DFT results

## orthorhombic strontium molybdenum trioxide, under uniaxial strain of +0.75% in the [001] direction
DFT (PBEsol) results
remark: doubtful
density of states within about 0.2 eV of the Fermi energy: 0.389 states/eV per atom

## VGa in Cmcm
DFT (PBEsol) results
density of states within about 0.2 eV of the Fermi energy: 0.592 states/eV per atom
average v_F: 2.884 10⁵ m/s

## HfTi2Cr2N5 in R3m
DFT (r2SCAN) results
density of states within about 0.2 eV of the Fermi energy: 0.260 states/eV per atom
spin polarization around the Fermi energy: -13.17 %
max. atomic spin moment m_s: 2.518 μ_B

## D022 TaPd3 in I4/mmm, under uniaxial strain of +0.8% in the [100] direction
WC results
density of states within about 0.2 eV of the Fermi energy: 0.371 states/eV per atom
average v_F: 5.217 10⁵ m/s